## NaInTe2 (No. 140)
G₀W₀@r²SCAN, with spin-orbit coupling where it matters, at 300 K results
density-of-states mass of the holes by G0W0: 1.32 mₑ